Computed values

Crystal & Theory & Slope of the stacking-fault energy [mJ/m² per at.%] & Stacking-fault energy of the pure metal [mJ/m²] & Volume added per dissolved atom [Å³] \\
\hline
solid solution of bromine in copper & DFT-r2SCAN & -8.72 & 51.1 & 11.8 \\
solid solution of tin in titanium & DFT-r2SCAN & -29.956 & 349.498 & 3.405 \\